Computed values

When TiPd$_{6}$Zn$_{5}$ (P2/m) is calculated with r²SCAN, the number of electrons in occupied 3d states per Ti atom is 2.8, the titanium 3d band centre (filled states only, Fermi level at zero) is -2.53 eV, the number of electrons in occupied 4d states per Pd atom is 9.5, the palladium 4d band centre (filled states only, Fermi level at zero) is -3.57 eV, the number of electrons in occupied 3d states per Zn atom is 10 and the zinc 3d band centre (filled states only, Fermi level at zero) is -7.53 eV. We ran r2SCAN+rVV10 on C$_{14}$H$_{12}$FNO$_{2}$ (Pc) and found that its electric field gradient V$_{zz}$ at N is -6.75 ×10²¹ V/m², its N quadrupolar asymmetry parameter η$_{Q}$ is 0.22, its magnitude of e²qQ/h at the N site is 3.34 MHz, its highest nuclear quadrupole resonance frequency of nitrogen is 2.69 MHz, its electric field gradient V$_{zz}$ at F is 27.4 ×10²¹ V/m² and its F quadrupolar asymmetry parameter η$_{Q}$ is 0.17. When interstitial P in AgIn3Sb2Te2 (P-4m2) is calculated with r2SCAN+rVV10, against HSE06's band edges, the depth of the donor charge transition level from the CBM is 0.16 eV, the acceptor CTL w.r.t. VBM is 0.29 eV and the deepest defect level measured from the nearest band edge is 0.16 eV. When NaSnVCl6 (P-31c) is calculated with r2SCAN+U+rVV10, the energy above the convex hull is 55 meV/atom, the density is 3.00 g/cm³ and the energy of formation including the spin-orbit interaction is -1.467 eV per atom. We ran r2SCANh on gadolinium scandium oxide (P6$_{3}$cm) and found that its calculated band gap E$_{g}$ is 4.49 eV. When HgP2 (R3m) is calculated with HSE06 + spin-orbit coupling, the undoped thermopower S at 600 K with relaxation time inversely proportional to the DOS is -515 uV/K and the undoped thermopower S at 900 K with relaxation time inversely proportional to the DOS is -338 uV/K. We ran r2SCAN+D3(BJ) on ordered MoS$_{0.5}$SeTe$_{0.5}$ (R3m) (-2.4% biaxial strain in the (0001) plane) and found that its lowest q = 0 optical phonon frequency ν$_{opt}$ (minus sign if imaginary) is 26.84 cm⁻¹. We ran r²SCAN on SrMgOsO$_{6}$ (P312) and found that its energy above the convex hull is 23 meV/atom, its cohesive energy E$_{c}$ is 5.15 eV per atom, its density is 5.35 g/cm³ and its energy of formation including the spin-orbit interaction is -1.968 eV per atom. We ran r2SCAN+rVV10 on the (10$\bar{1}$2) surface of LiBeBi (P6$_{3}$mc) and found that its E$_{surf}$ is 0.76 J/m^2. When a missing Al atom ($\mathrm{v_{Al}}$) in Zn$_{2}$AlO$_{2}$N (Cmc2$_{1}$) (in equilibrium with the phases into which the crystal would decompose) is calculated with r2SCAN with HSE06 band edges (remark: further charges may be stable), the formation energy (E$_{F}$ = E$_{g}$/2) is 6.09 eV. We ran r2SCAN with HSE06 band edges on a Ca antisite on the Sr site ($\mathrm{Ca_{Sr}}$) in SrCaSi (Pnma) (in the growth that favours it most) and found that its formation energy at the VBM for charge state 0 is 0.06 eV. When the H-Ga pair ($\mathrm{H_{i}}$–$\mathrm{Ga_{Si}}$) in alpha-quartz silicon(IV) oxide is calculated with HSE (remark: shallow levels aren't counted), the highest stable charge state is 1 e and the lowest stable charge state q$_{min}$ is -2 e. When Y3AlN (Pm-3m) (-0.8% biaxial strain in the (111) plane) is calculated with GGA-PBEsol, the out-of-plane (c-axis) ρλ product is 22.04 10⁻¹⁶ Ω m², the energy relative to the unstrained structure is 1.746 meV/atom and the ⟨σ$_{∥}$⟩ (tension positive) is -1.697 GPa. We ran r2SCAN+rVV10 on P6$_{3}$/m LaBr$_{3}$(10$\bar{1}$0) covered by P6$_{3}$/mmc PtSn(10$\bar{1}$1) and found that its shortest film–substrate distance is 2.60 Å and its potential step due to the interface dipole is 0.18 eV. When Sr$_{4}$NiRh$_{3}$O$_{12}$ (Im$\bar{3}$m) is calculated with r2SCAN+U, the d$_{NN}$(Rh–O) is 1.92 Å, the d$_{NN}$(Ni–O) is 2.02 Å and the d$_{NN}$(Sr–O) is 2.78 Å. We ran r2SCAN + spin-orbit coupling on LaFe$_{2}$Ga$_{3}$ (Cmcm) and found that its m$_{orb}$(Fe) for M ∥ c is 0.067 μB.